compound; symmetry; functional; crystallographic density Dx [g cm⁻³]; energy relative to the most stable decomposition products [meV per atom]; cohesive energy [eV/atom]
BaUWO7; Cmcm; r2SCAN+rVV10; 8.07; 52; 6.64
LaPaO4; P4/mmm; DFT (r2SCAN); 8.57; 41; 7.56